## Hf4C2GeZn (P-6m2, hexagonal)
HSE06 results
cell volume V: 129.7 Å³
number of atoms in the cell: 8

## bismuth iridium manganese oxide (Bi2IrMnO6) (P4mm, tetragonal)
PBE results
cell volume V: 132.7 Å³
number of atoms in the cell: 10
volume per atom: 13.27 Å³

## niobium phosphide (NbP2) (P6/mmm, hexagonal)
r²SCAN results
cell volume V: 44.32 Å³
number of atoms in the cell: 3

## Sr3Ca2Ga2 intermetallic (C2/m, monoclinic)
r²SCAN results
cell volume V (Z = 2): 521.2 Å³
volume per atom: 37.23 Å³